{"compound": "Ca2Pd6Ge", "space_group": "P-3m1", "method": "DFT (r2SCAN)", "occupation n_4d per Pd atom": 9.5, "occupied Pd 4d band center relative to the Fermi level [eV]": -2.73, "occupation n_4s per Ge atom": 1.5, "occupied Ge 4s band center relative to the Fermi level [eV]": -9.36, "occupation n_4p per Ge atom": 2.7, "occupied Ge 4p band center relative to the Fermi level [eV]": -4.20}